Q: What does DFT-PBE give for 9R-ZnS?
A: The cell volume V (hexagonal axes, Z = 9) is 362.3 Å³ and the volume per atom is 20.13 Å³.

Q: What does PET-OMAD-S (machine-learned potential) give for TiSi2NbC4 in P3m1, #156?
A: The conventional cell volume is 95.44 Å³, the number of atoms in the cell is 8 and the volume per atom is 11.93 Å³.

Q: What does r2SCAN+rVV10 give for Ge4Te3S in R3m, #160?
A: The unit cell volume (hexagonal axes) is 625.0 Å³ and the number of formula units Z is 3.

Q: What does DFT (r2SCAN) give for KNaTeBr2Cl4 in C2, #5?
A: The unit cell volume (Z = 2) is 593.1 Å³.

Task: estimate the DFT (LDA) result for Si3C2Ge in P63mc.
Answer: unit-cell volume 151.4 Å³, number of formula units Z 2 and volume per atom 12.62 Å³

Task: estimate the DFT (r2SCAN) result for Ga5Al3N8 in P3m1.
Answer: unit cell volume (16 atoms) 176.2 Å³

Q: What does r2SCAN+rVV10 give for Cs2SiSb2 in C2/c, #15?
A: The conventional cell volume is 817.2 Å³, the number of atoms in the cell is 20 and the volume per atom is 40.86 Å³.

Task: estimate the DFT (r2SCAN) result for Y5ScN6 in C2/m, #12.
Answer: unit-cell volume (Z = 2) 339.2 Å³ and volume per atom 14.13 Å³